formula	space group	system	measured	theory	result
YRhPtSnSi	P4/nmm, #129	-	-	r2SCAN meta-GGA	density 9.49 g/cm^3; cohesive energy (E_coh) 5.70 eV per atom; density of states at the Fermi energy 0.353 per eV per atom
LaZn	Pm-3m	-1% biaxial strain in the (110) plane	-	DFT (PBEsol)	lowest zone-center optical phonon frequency (negative if imaginary) 120.0 cm⁻¹
Mn2O3	Fdd2	-	Mn2O3 (Ia-3): density = 4.81 g/cm³ (given as specific gravity)	r2SCAN+U+rVV10	density 5.25 g/cm^3; decomposition energy (negative if stable) 54 meV per atom
La₂NbSiN₅	Ima2, #46	-	-	an optimally tuned hybrid with spin-orbit coupling	computed electronic band gap 1.77 eV